DFT results

compound, space group, theory, remark, result
TiV5Sn2, P-4m2, r²SCAN, -, electric field gradient Vzz at Ti -1.67 ×10²¹ V/m²; (Vxx − Vyy)/Vzz at the Ti site 0.81; absolute value of eQV_zz/h at the titanium nucleus 9.97 MHz; highest Ti NQR frequency 1.99 MHz; electric field gradient Vzz at Sn -2.97 ×10²¹ V/m²; (Vxx − Vyy)/Vzz at the Sn site 0.73
PbScO2F, "P21/m, #11", SevenNet-0 (machine-learned potential), without LO-TO splitting, highest optical phonon frequency at Γ 522 1/cm
Ra2AmS6, P42/nmc, r2SCAN+rVV10, -, volume 27.1 Å^3/atom
La2MgPt3Al4, "P-4m2, #115", r²SCAN, -, absolute value of eQV_zz/h at the magnesium nucleus 1.99 MHz; highest Mg NQR frequency 0.598 MHz
CaAl2Si2-type BaMg2As2, -, diffusion Monte Carlo on cohesion (with LDA's fixed nodes), -, E_coh (DMC) 3.29 eV atom⁻¹
Li4RuGa2, "R-3m, #166", r²SCAN, -, compression modulus 45 GPa
BaPt2Zn3, P6/mmm, r²SCAN, -, volume-specific absorption cross-section σ_abs/V of a small sphere in H₂O (400–700 nm) 29 μm²/μm³; volume-specific absorption cross-section σ_abs/V of a small sphere in H₂O (700–1350 nm) 4.9 μm²/μm³
Fe2V(PO4)3, "C2/c, #15", HSE06, -, computed smallest direct gap 3.42 eV